Computed values

At the DFT-PBEsol level, Ba3SrPb2S8 in C2 shows an ε(0) of 13.2.
According to SOGGA, MgScAu2 in Fm-3m has an E_f of -0.73 eV/atom.